Calculated properties

With DFT (r2SCAN), we obtain for Gd<sub>4</sub>O<sub>2</sub>N<sub>3</sub>H (R3m) a unit-cell volume (hexagonal axes, Z = 3) of 417.6 Å³. Calculations on Na5LiSbAs (R3m) with hybrid DFT (HSE06) yield a unit-cell volume (hexagonal axes) of 624.9 Å³ and a number of formula units Z of 3. Calculations on Ba2Pt3AgIn4 (P-4m2) with DFT (r2SCAN) yield a unit-cell volume of 250.1 Å³, a number of atoms in the cell of 10 and a volume per atom of 25.01 Å³. Calculations on RuBa<sub>3</sub>O<sub>6</sub> (P2<sub>1</sub>/c) with r2SCAN+rVV10 yield a unit-cell volume of 329.0 Å³ and a number of formula units Z of 2. With PET-MAD-S 1.6 (machine-learned potential), we obtain for orthorhombic LaYO3 (Pnma) a unit-cell volume (20 atoms) of 305.5 Å³. With r2SCAN+U, we obtain for Co3Fe7SbO16 (P63mc) a unit-cell volume of 592.9 Å³ and a number of formula units Z of 2. Calculations on SnW<sub>3</sub>S<sub>8</sub> (Imm2) with r2SCAN+D3(BJ)-ATM yield a unit-cell volume of 467.2 Å³ and a number of formula units Z of 2. Calculations on Ga<sub>2</sub>BaO<sub>4</sub> (P2<sub>1</sub>) with DFT (r2SCAN) yield a unit-cell volume (Z = 4) of 442.1 Å³ and a volume per atom of 15.79 Å³. Calculations on Mo2Ru7Co (P3m1) with DFT (r2SCAN) yield a unit-cell volume of 136.9 Å³ and a number of atoms in the cell of 10. With PBE+D3(BJ), we obtain for GaAgTe<sub>2</sub> (Ama2) a unit-cell volume (Z = 8) of 989.2 Å³. Calculations on NiIrGe<sub>2</sub> (Pmc2<sub>1</sub>) with DFT (r2SCAN) yield a unit-cell volume of 115.8 Å³ and a number of atoms in the cell of 8. With PET-OMat-S (machine-learned potential), we obtain for Fe<sub>2</sub>Pd (Immm) (remark: doubtful: it relaxed to a cell whose proportions differ from the given one's by over 8%) a unit-cell volume (6 atoms) of 80.02 Å³. Calculations on TlCaPuBr6 (P-31c) with r2SCAN+rVV10 yield a unit-cell volume of 657.4 Å³ and a number of atoms in the cell of 18. Calculations on SnBi<sub>4</sub>Te<sub>7</sub> (P-3m1) with r2SCAN+rVV10 yield a unit-cell volume of 413.3 Å³ and a number of atoms in the cell of 12. With PET-OMat-S (machine-learned potential), we obtain for ordered Ni<sub>2</sub>Ge<sub>0.25</sub>Si<sub>0.75</sub> (Pm) a unit-cell volume of 134.4 Å³, a number of atoms in the cell of 12 and a volume per atom of 11.20 Å³. Calculations on InPb<sub>2</sub>RbCl<sub>8</sub> (P2/m) with r2SCAN+rVV10 yield a unit-cell volume of 368.6 Å³, a number of atoms in the cell of 12 and a volume per atom of 30.72 Å³.